With DFT (r2SCAN), we obtain for Ga4AgCu3Sr2 [P-4m2, #115] a calculated band gap of 0.0 eV.
With DFT (r2SCAN), we obtain for Ruddlesden–Popper Sr3Ti2O7 [I4/mmm] a formation enthalpy of -3.4 eV per atom.
Calculations on C30H18F12N6P2RhS6 [C2/m] with r2SCAN+rVV10 yield a C–H nearest-neighbor distance of 1.08 Å, a C–N nearest-neighbor distance of 1.34 Å, a P–F nearest-neighbor distance of 1.62 Å, a C–S nearest-neighbor distance of 1.75 Å and a Rh–N nearest-neighbor distance of 2.09 Å.
Calculations on AuAg2Pd9 [P4/mmm, #123] with DFT (r2SCAN) yield a B0 of 163 GPa.
Calculations on BaMnBr5 [C2/c] with r2SCAN+U+rVV10 yield a calculated smallest direct band-gap energy Eg,dir of 0.78 eV.
Calculations on orthorhombic Ni2Ge (101) on a rhombohedral InGaZnO4 (11-20) substrate with r2SCAN+rVV10 (remark: this method failed a lab check: work of separation) yield a W_sep of 1.50 J/m².
With DFT (r2SCAN), we obtain for Au5Si2Bi2 [P-1, #2] an EFG Vzz (Si) of -4.39 ×10²¹ V/m², a quadrupole asymmetry parameter for silicon of 0.07, an EFG Vzz (Bi) of -18.5 ×10²¹ V/m², a quadrupole asymmetry parameter for bismuth of 0.47, a Bi quadrupolar coupling constant CQ (absolute value) of 189 MHz and a highest ν_NQR(Bi) of 31.0 MHz.
Calculations on TiMn3O8 [P63mc, #186] with r2SCAN+U yield an rms vibrational amplitude of manganese along a single axis at T = 0 K of 0.035 Å, an rms vibrational amplitude of titanium along a single axis at T = 0 K of 0.039 Å and an rms vibrational amplitude of oxygen along a single axis at T = 0 K of 0.051 Å.
With HSE06 + spin-orbit coupling, we obtain for holes in PbNb3S6 [P63/mcm] a S (600 K, doping 1e+18 cm⁻³) of 23 μV K⁻¹, a S (600 K, doping 1e+19 cm⁻³) of 23 μV K⁻¹, a S (600 K, doping 1e+20 cm⁻³) of 23 μV K⁻¹ and a S (600 K, doping 1e+21 cm⁻³) of 18 μV K⁻¹.
Calculations on CsBSe2 [C2/c, #15] with hybrid DFT (HSE06) yield a calculated smallest direct band-gap energy Eg,dir of 3.55 eV and a calculated Eg^SOC of 3.29 eV.
With DFT (r2SCAN), we obtain for AlIrMnV [F-43m, #216] a V 3d contribution to N(EF) in states per eV per V atom of 0.18, a Mn 3d contribution to N(EF) in states per eV per Mn atom of 0.17, an Ir 5d contribution to N(EF) in states per eV per Ir atom of 0.053 and an Al 3p contribution to N(EF) in states per eV per Al atom of 0.010.
Calculations on C12H18Cu4I4N4 [P-1, #2] with r2SCAN+rVV10 yield an elastic modulus c45 of -3.9 GPa, an elastic modulus c46 of 6.1 GPa and an elastic modulus c56 of -3.7 GPa.